Q: What does r2SCAN+rVV10 with HSE06 band edges give for F at the Se position in 3R-MoSe₂ (at (0, 0, 0.25), Wyckoff 3a)?
A: The emission width at 300 K (hole capture at charge 0) is 0.33 eV.

Task: estimate the r2SCAN with HSE06 band edges result for Al on Zn's site in Bi2ZnZrO6 (R3).
Answer: emission width at 300 K (hole capture at charge 0) 0.70 eV

Q: What does r2SCAN with HSE06 band edges give for Pr at the Li position in ScLiO₂ (I4₁/amd)?
A: The emission width at 300 K (hole capture at charge +1) is 0.57 eV.

Q: What does r2SCAN+rVV10 with HSE06 band edges give for Sr at the Ag position in AgRb₂As₃Se₆ (P2₁/c) (remark: further charges may be stable)?
A: The emission width at 300 K (hole capture at charge -1) is 0.44 eV.

Task: estimate the r2SCAN+rVV10 with HSE06 band edges result for Sb at the Ge position in ZnCu₂GeTe₃S (Cm) (remark: further charges may be stable).
Answer: emission width at 300 K (hole capture at charge 0) 0.16 eV

Q: What does r2SCAN+rVV10 with HSE06 band edges give for Sn at the In position in InKBr₄ (Pnna)?
A: The emission width at 300 K (hole capture at charge 0) is 0.55 eV.

Q: What does HSE06 give for Nb at the Ti position in TiBaO₃ (Amm2) (remark: further charges may be stable; By its imaginary polar vibration the perfect crystal would distort at 0 K, and these numbers are for the undistorted form)?
A: The emission width at 300 K (hole capture at charge 0) is 0.64 eV.

Task: estimate the r2SCAN with HSE06 band edges result for F at the O position in NdI₃O₉ (P2₁/c) (Wyckoff 4e, x = 0.13, y = 0.6, z = 0.49) (remark: further charges may be stable).
Answer: emission width at 300 K (hole capture at charge -1) 0.60 eV

Task: estimate the HSE06 result for C at the O position in BaSi₄O₉ (P6̄c2) (Wyckoff position 6k (0.4, 0.26, 0.25)) (remark: further charges may be stable).
Answer: emission width at 300 K (electron capture at charge 0) 0.85 eV

Q: What does r2SCAN with HSE06 band edges give for Mg at the Al position in Al₄Sc₂Sr₆O₁₅ (C2) (4c site (0.19, 0.04, 0.76)) (remark: further charges may be stable)?
A: The emission width at 300 K (electron capture at charge 0) is 0.74 eV.

Q: What does r2SCAN with HSE06 band edges give for an Al vacancy in VAlO₄ (C2/m) (remark: further charges may be stable)?
A: The emission width at 300 K (electron capture at charge +1) is 0.57 eV.

Task: estimate the r2SCAN with HSE06 band edges result for a N-on-Zn antisite defect in orthorhombic ZnGeN₂ (Pna2₁).
Answer: emission width at 300 K (hole capture at charge 0) 0.50 eV

Q: What does r2SCAN with HSE06 band edges give for a Sc-on-Sb antisite defect in double perovskite ScSr₂SbO₆ (P2₁/c) (remark: further charges may be stable)?
A: The emission width at 300 K (electron capture at charge -1) is 0.63 eV.

Q: What does r2SCAN with HSE06 band edges give for a Mg vacancy in GaScMgO₄ (Imma) (remark: further charges may be stable)?
A: The emission width at 300 K (electron capture at charge -1) is 0.68 eV.

Task: estimate the r2SCAN with HSE06 band edges result for N at the O position in olivine Mg₂SiO₄ (4c site (0.41, 0.25, 0.27)).
Answer: emission width at 300 K (electron capture at charge 0) 0.78 eV

Q: What does r2SCAN with HSE06 band edges give for Fe on Sb's site in BaSbO2Cl (Cmcm)?
A: The emission width at 300 K (hole capture at charge -1) is 0.68 eV.

Q: What does r2SCAN+rVV10 with HSE06 band edges give for Nd at the Sn position in SnTiO₃ (P2₁/m) (remark: further charges may be stable)?
A: The emission width at 300 K (hole capture at charge 0) is 0.59 eV.

Task: estimate the r2SCAN with HSE06 band edges result for Ge at the As position in cubic Mg₃As₂ (Ia3̄) (at (0, 0, 0), Wyckoff 8a).
Answer: emission width at 300 K (electron capture at charge 0) 0.33 eV

Q: What does r2SCAN with HSE06 band edges give for a Zn-on-Te antisite defect in Be₃ZnTe₄ (P4̄3m)?
A: The emission width at 300 K (hole capture at charge -1) is 0.32 eV.

Task: estimate the r2SCAN with HSE06 band edges result for Rh at the Al position in corundum (Al₂O₃) (remark: further charges may be stable).
Answer: emission width at 300 K (hole capture at charge -1) 0.84 eV

Q: What does r2SCAN with HSE06 band edges give for interstitial Ca in Ca₅Si₂O₁₁C (P2₁/c) (remark: further charges may be stable)?
A: The emission width at 300 K (hole capture at charge +1) is 1.14 eV.

Task: estimate the r2SCAN with HSE06 band edges result for a Sb-on-Bi antisite defect in BiBa₂SbO₆ (R3̄).
Answer: emission width at 300 K (electron capture at charge +1) 0.56 eV

Q: What does r2SCAN with HSE06 band edges give for Eu at the Ca position in CaAl₂O₇B₂ (R3̄c)?
A: The emission width at 300 K (electron capture at charge +1) is 0.69 eV.

Task: estimate the r2SCAN with HSE06 band edges result for interstitial Cu in ilmenite-type VCuO₃ (R3̄).
Answer: emission width at 300 K (hole capture at charge 0) 0.27 eV

Task: estimate the r2SCAN with HSE06 band edges result for Br at the S position in RbBS₃ (P2₁/c) (Wyckoff 4e, x = 0.06, y = 0.7, z = 0.87) (remark: further charges may be stable).
Answer: emission width at 300 K (electron capture at charge +1) 0.64 eV

Task: estimate the r2SCAN with HSE06 band edges result for Ni on Zn's site in ZnAlAsSe (R3m).
Answer: emission width at 300 K (hole capture at charge -1) 0.24 eV

Q: What does r2SCAN with HSE06 band edges give for Cl at the O position in Zr₃Sr₂O₈ (C2/m) (atomic position 4i: 0.4, 0, 0.55) (remark: further charges may be stable)?
A: The emission width at 300 K (hole capture at charge 0) is 0.68 eV.

Q: What does r2SCAN with HSE06 band edges give for O vacancy in Y4Al2O9 (P21/c) (site 4e at 0.08 0.51 0.39) (remark: further charges may be stable)?
A: The emission width at 300 K (hole capture at charge +1) is 0.68 eV.

Task: estimate the r2SCAN with HSE06 band edges result for Si at the Ga position in NbGaSr₂O₆ (I4/m) (remark: further charges may be stable).
Answer: emission width at 300 K (hole capture at charge 0) 0.64 eV

Task: estimate the r2SCAN with HSE06 band edges result for Zr on Sc's site in Y3ScO6 (Cmc21).
Answer: emission width at 300 K (hole capture at charge 0) 0.67 eV

Q: What does r2SCAN+rVV10 with HSE06 band edges give for an Al vacancy in AlAuSe₂ (Ibam)?
A: The emission width at 300 K (electron capture at charge -2) is 0.29 eV.

Task: estimate the r2SCAN+rVV10 with HSE06 band edges result for a Th vacancy in Rb₄Th₂P₆Se₁₈ (P1̄) (atomic position 2i: 0.19, 0.78, 0.28) (remark: further charges may be stable).
Answer: emission width at 300 K (electron capture at charge -1) 0.37 eV